crystal & space group & case & theory & S (900 K, doping 1e+18 cm⁻³) [uV/K] & S (900 K, doping 1e+19 cm⁻³) [uV/K] & S (900 K, doping 1e+20 cm⁻³) [uV/K] & S (900 K, doping 1e+21 cm⁻³) [uV/K] \\
\hline
orthorhombic TaAgO3 & #63 & holes in the valence band & HSE06 + spin-orbit coupling & 886 & 688 & 490 & 293 \\